Computed values

HSE06 hybrid DFT run on AlCoIrTi in F-43m, cubic, at 8 GPa (remark: without LO-TO splitting) finished: highest optical phonon frequency at Γ = 345 cm^-1